Compound	Symmetry	System	Method	Remark	Result
Ag2ZnSnTe4	I-4	-	DFT-LDA	-	frequency of the lowest Γ-point optical mode (negative values denote imaginary frequencies) 32.12 cm-1
K3NbSeTe3	R3m	-	DFT (PBEsol)	-	frequency of the lowest Γ-point optical mode (negative values denote imaginary frequencies) 45.75 cm-1
SrCa2SSe2	Immm	-	DFT (PBEsol)	-	frequency of the lowest Γ-point optical mode (negative values denote imaginary frequencies) 106.9 cm-1; mean clamped-ion dielectric constant 5.511; directionally averaged long-wavelength refractive index 2.348
Ba2MgS3	P-3m1	-	HSE06 hybrid DFT	-	frequency of the lowest Γ-point optical mode (negative values denote imaginary frequencies) 65.40 cm-1
ScSnTe	P4/nmm	-0.5% biaxial strain in the (001) plane	DFT-LDA	-	frequency of the lowest Γ-point optical mode (negative values denote imaginary frequencies) 35.43 cm-1
NbPdSi	P-62m	-	DFT (PBEsol)	-	frequency of the lowest Γ-point optical mode (negative values denote imaginary frequencies) 121.5 cm-1
YZr2N3	I4/mmm	+1% biaxial strain in the (001) plane, other dimensions held	DFT (PBEsol)	-	frequency of the lowest Γ-point optical mode (negative values denote imaginary frequencies) 175.0 cm-1
TiSi3C4	P3m1	-	r2SCAN meta-GGA	-	frequency of the lowest Γ-point optical mode (negative values denote imaginary frequencies) 117.7 cm-1; isotropic average of the lattice thermal conductivity tensor at 300 K 136.4 W/m-K; κL perpendicular to c at 300 K 176.6 W/m-K; κph ∥ c at 300 K 56.01 W/m-K; directionally averaged lattice thermal conductivity at 300 K without isotope scattering 154.3 W/m-K
WO3	P-421m	+0.75% biaxial strain in the (001) plane	MACE-MPA-0 (machine-learned potential)	doubtful	frequency of the lowest Γ-point optical mode (negative values denote imaginary frequencies) 18.93 cm-1
antifluorite dilithium telluride	-	-0.5% biaxial strain in the (001) plane	SevenNet-0 (machine-learned potential)	-	frequency of the lowest Γ-point optical mode (negative values denote imaginary frequencies) 211.3 cm-1
HfTiZn4Al2	P-6m2	-	PET-OMat-S (machine-learned potential)	-	frequency of the lowest Γ-point optical mode (negative values denote imaginary frequencies) 80.12 cm-1
ZnGaSnAs3	Imm2	-	PET-OMAD-S (machine-learned potential)	-	frequency of the lowest Γ-point optical mode (negative values denote imaginary frequencies) 48.32 cm-1
NaRhCl6	R-3	-	HSE06 hybrid DFT	-	frequency of the lowest Γ-point optical mode (negative values denote imaginary frequencies) 70.48 cm-1
Pb3Sn3S4Se2	P3m1	-	r2SCAN meta-GGA	-	frequency of the lowest Γ-point optical mode (negative values denote imaginary frequencies) -51.71 cm-1
RhGaS	Pmn21	-1% uniaxial strain along [010]	r2SCAN meta-GGA	-	frequency of the lowest Γ-point optical mode (negative values denote imaginary frequencies) 87.33 cm-1
Rb4AuBr3	Cmmm	-	DFT (PBEsol)	-	frequency of the lowest Γ-point optical mode (negative values denote imaginary frequencies) 26.01 cm-1; mean clamped-ion dielectric constant 2.859; directionally averaged long-wavelength refractive index 1.691
Sc2HfN3	Immm	-	DFT (PBEsol)	-	frequency of the lowest Γ-point optical mode (negative values denote imaginary frequencies) 187.1 cm-1; electron-phonon coupling constant λ 0.308; mean free path le of conduction electrons at 300 K 14.79 nm
BiSb3Se4Te2	Pm	-	PET-OMat-S+D3(BJ) (machine-learned potential)	-	frequency of the lowest Γ-point optical mode (negative values denote imaginary frequencies) 37.66 cm-1
Ti3Ag	Pm-3n	-3% biaxial strain in the (001) plane	EAM (force field)	-	frequency of the lowest Γ-point optical mode (negative values denote imaginary frequencies) 60.03 cm-1
V2MoCr	Fm-3m	-	r2SCAN meta-GGA	-	frequency of the lowest Γ-point optical mode (negative values denote imaginary frequencies) 242.2 cm-1
Na2Li2SnO4	C2/m	-1.5% uniaxial strain along [100]	r2SCAN meta-GGA	-	frequency of the lowest Γ-point optical mode (negative values denote imaginary frequencies) 162.2 cm-1; mean clamped-ion dielectric constant 2.965; directionally averaged long-wavelength refractive index 1.722
Ta3ZrW2	P4/mmm	+2% uniaxial strain along [001]	HSE06 hybrid DFT	-	frequency of the lowest Γ-point optical mode (negative values denote imaginary frequencies) 46.54 cm-1
KGeSb	P63mc	-	MACE-MPA-0 (machine-learned potential)	-	frequency of the lowest Γ-point optical mode (negative values denote imaginary frequencies) 34.71 cm-1
Ag2TlBiCl6	R3	+3% biaxial strain in the (0001) plane	r2SCAN meta-GGA	-	frequency of the lowest Γ-point optical mode (negative values denote imaginary frequencies) 32.73 cm-1; mean clamped-ion dielectric constant 3.918; directionally averaged long-wavelength refractive index 1.979; birefringence n∥ − n⊥ relative to the optic axis -0.082
BaSe2Te	P-421m	-	MACE-MPA-0 (machine-learned potential)	-	frequency of the lowest Γ-point optical mode (negative values denote imaginary frequencies) 28.66 cm-1
CuGaSnSe4	I-4	on the lattice of CuAlSnSe4	PET-OMat-S (machine-learned potential)	-	frequency of the lowest Γ-point optical mode (negative values denote imaginary frequencies) 64.36 cm-1
HfPtS4	P-3m1	-1% biaxial strain in the (0001) plane	DFT-LDA	-	frequency of the lowest Γ-point optical mode (negative values denote imaginary frequencies) 32.68 cm-1
Hf2RhNi	P4/mmm	-	optB86b-vdW	-	frequency of the lowest Γ-point optical mode (negative values denote imaginary frequencies) 78.02 cm-1
AgInTe2O8	C2/m	-	DFT (PBEsol)	-	frequency of the lowest Γ-point optical mode (negative values denote imaginary frequencies) 55.69 cm-1
SrAsH	P21/m	+1.6% biaxial strain in the (010) plane, other dimensions held	HSE06 hybrid DFT	-	frequency of the lowest Γ-point optical mode (negative values denote imaginary frequencies) 61.49 cm-1
CdHg3S3Se	R3m	-	Stillinger-Weber (force field)	-	frequency of the lowest Γ-point optical mode (negative values denote imaginary frequencies) 38.03 cm-1
NiCuGe	Amm2	-	SevenNet-l3i5 (machine-learned potential)	-	frequency of the lowest Γ-point optical mode (negative values denote imaginary frequencies) 39.64 cm-1